{"compound": "beta-tungsten monoboride", "method": "DFT (r2SCAN)", "compressive thermal stress along a per unit temperature rise in a fixed cell at 300 K [MPa/K]": 6.5, "∂Pb/∂T at constant strain at 300 K [MPa/K]": 5.7, "∂Pc/∂T at constant strain at 300 K [MPa/K]": 5.5}
{"compound": "rhombohedral sodium hexachlorozirconate(IV)", "space_group": "R-3", "system": "ultrathin sheet, 3-layer-thick film", "method": "r2SCAN+D3(BJ)-ATM", "cleavage energy [J/m^2]": 0.15}
{"compound": "trigonal Al2LuYO6", "space_group": "P-3m1", "system": "uniaxial ε_[1-100] = +2%, ε⊥ = 0", "method": "DFT (PBEsol)", "average electron effective mass [m_e]": 0.37}
{"compound": "monoclinic IrSr2Ge2", "space_group": "C2/m", "method": "DFT (r2SCAN)", "unscreened Drude plasma energy [eV]": 2.82, "minimum Drude plasma frequency over polarization directions [eV]": 1.70, "lowest-energy plasmon [eV]": 12.94, "absorptance averaged over the solar spectrum in the opaque limit [%]": 52, "T_vis of a 10 nm film [%]": 36, "hyperbolic bandwidth [eV]": 0.00}
{"compound": "hexagonal Pt3Ti5O", "space_group": "P6_3/mcm", "method": "DFT (r2SCAN)", "hyperbolic bandwidth [eV]": 0.00, "average interband dielectric loss factor ε″ over the 800–2500 nm band": 36}
{"compound": "tetragonal Bi5In4Sr5", "space_group": "P4nc", "method": "r2SCAN+rVV10", "5s-projected electron count per In site in the occupied bands": 1.2, "normalized first moment of the occupied In 5s projected density of states about EF [eV]": -5.44, "5p-projected electron count per In site in the occupied bands": 2.2, "6s-projected electron count per Bi site in the occupied bands": 1.8, "normalized first moment of the occupied Bi 6s projected density of states about EF [eV]": -10.48, "6p-projected electron count per Bi site in the occupied bands": 4.2}
{"compound": "Ba2BeAs2", "space_group": "Ibam", "method": "r2SCAN+rVV10", "zz component of the Ba electric-field-gradient tensor in its principal axis system [×10²¹ V/m²]": -5.24, "η of the EFG at Ba": 0.58, "modulus of the barium nuclear quadrupole coupling e²Qq/h [MHz]": 29.9, "max. NQR freq. (Ba) [MHz]": 15.8, "zz component of the Be electric-field-gradient tensor in its principal axis system [×10²¹ V/m²]": 0.018, "η of the EFG at Be": 0.31}
{"compound": "orthorhombic AuBa2Si3", "space_group": "Fddd", "method": "DFT (r2SCAN)", "ρλ product along the least favorable axis [×10⁻¹⁶ Ω m²]": 253}
{"compound": "Hf3CoNi2Si3", "space_group": "P3m1", "method": "DFT (PBEsol)", "V/N [Å³/atom]": 16.0}
{"compound": "tetragonal BSi2As", "space_group": "I-42d", "system": "(001) in-plane biaxial strain of -0.75%", "method": "MACE-MPA-0 (machine-learned potential)", "energy relative to the unstrained structure [meV atom⁻¹]": 0.645, "mean in-plane stress σ∥ (positive = tensile) [GPa]": -0.864}
{"compound": "orthorhombic tantalum(V) oxide", "space_group": "Pbam", "system": "conduction electrons", "method": "r2SCAN + spin-orbit coupling", "absolute Seebeck coefficient S(T = 600 K) at doping level N = 1e+18 cm⁻³ [uV/K]": -618, "absolute Seebeck coefficient S(T = 600 K) at doping level N = 1e+19 cm⁻³ [uV/K]": -421, "absolute Seebeck coefficient S(T = 600 K) at doping level N = 1e+20 cm⁻³ [uV/K]": -234, "absolute Seebeck coefficient S(T = 600 K) at doping level N = 1e+21 cm⁻³ [uV/K]": -96}
{"compound": "orthorhombic AgRhSr2", "space_group": "Amm2", "method": "DFT (r2SCAN)", "interband ε2 at 0.5 eV": 47, "interband ε2 at 0.75 eV": 41, "interband ε2 at 1 eV": 29, "interband ε2 at 1.25 eV": 20, "interband ε2 at 1.5 eV": 20, "interband ε2 at 2 eV": 15}
{"compound": "triclinic GaPO2S2", "space_group": "P1", "method": "DFT (r2SCAN)", "conduction-band effective mass at 17° from [111] [m_e]": 0.43, "conduction-band effective mass at 22° from [10−1] [m_e]": 2.0, "electron effective mass at 14° from the b axis [m_e]": 2.9}
{"compound": "orthorhombic IrNiCa", "space_group": "Imma", "method": "DFT (r2SCAN)", "net magnetic moment μ [μB per atom]": 0.07}
{"compound": "trigonal TiIn2F6", "space_group": "P-3m1", "method": "r2SCAN+U", "ΔE(VB1–VB2) [eV]": 0.51}
{"compound": "2H-CuInO2", "space_group": "P63/mmc", "method": "DFT (r2SCAN)", "K/G": 3.53, "longitudinal sound velocity [km s⁻¹]": 5.50, "transverse sound velocity [km s⁻¹]": 2.50, "vm [km s⁻¹]": 2.81, "Debye temperature [K]": 350, "κL,min [W/(m K)]": 1.0}